Task: estimate the DFT-r2SCAN result for double perovskite Sr2AlTaO6 (space group Fm-3m).
Answer: E_ST (hole) 0.24 eV and depth of the in-gap state of the self-trapped hole 1.11 eV